Simulation summary

Q: What does r²SCAN give for Pd₂Te (palladium telluride) (I4/mmm)?
A: The resistivity times mean free path along worst axis is 9.48 ×10⁻¹⁶ Ω m².